Calculated properties

[DFT (r2SCAN)] AgCuGa₂O₄ (P6̄m2, no. 187), (101̄0) face, CuO₂-terminated, with 2 Ga beneath, from the bulk band edges: E_vac − E_VBM = 5.14 eV
[hybrid DFT (HSE06)] ordered Ba₁.₅Ca₀.₅Sn (Ibam, no. 72), (110) face, terminated by a half layer of Ba, with Ba beneath, from the bulk band edges: E_vac − E_VBM = 2.15 eV
[DFT (r2SCAN)] Pr₆N₃S₄Br (Pnma, no. 62), (102) face, S-terminated, with 2 Pr beneath, from the bulk band edges (remark: 4f levels left out): E_vac − E_VBM = 4.57 eV
[hybrid DFT (HSE06)] ZnSb2F12 (P-1), (011) surface, ending in F over F and F, from the bulk band edges: E_vac − E_VBM = 12.51 eV
[hybrid DFT (HSE06)] Rb₃Mn₂Cl₇ (I4/mmm, no. 139), (112) face, Rb-terminated, with Cl and 2 Cl beneath, from the bulk band edges: E_vac − E_VBM = 6.63 eV
[DFT (r2SCAN)] BeGeP₂ (Pna2₁, no. 33), (120) face: E_vac − E_VBM = 5.33 eV
[hybrid DFT (HSE06)] CsSrF₃ (cesium strontium trifluoride) (Pm3̄m, no. 221), (100) face, SrF₂-terminated, with CsF beneath, from the bulk band edges: E_vac − E_VBM = 7.70 eV
[r2SCAN+D3(BJ)-ATM] SnPtO4, neutral O vacancy (next to 1 Pt and 2 Sn) in a sheet, 36-atom cell (remark: doubtful): E_vac − E_VBM = 7.33 eV
[DFT (r2SCAN)] NaNbN₂ (R3̄m, no. 166), (101̄1) face, terminated by a half layer of Na, with N beneath, from the bulk band edges: E_vac − E_VBM = 3.65 eV
[hybrid DFT (HSE06)] C₁₀H₁₅CaNO₉P₂ (P1̄, no. 2), (001) face, H-terminated, with O beneath, from the bulk band edges: E_vac − E_VBM = 7.46 eV
[DFT (r2SCAN)] ZnBe₃Se₄ (P4̄3m, no. 215), (100) face, terminated by a half layer of Be, with 2 Se beneath, from the bulk band edges: E_vac − E_VBM = 5.81 eV
[DFT-PBEsol] Ca₄ScGa₂AlO₁₀ (P2₁/c, no. 14), (001) face: E_vac − E_VBM = 5.51 eV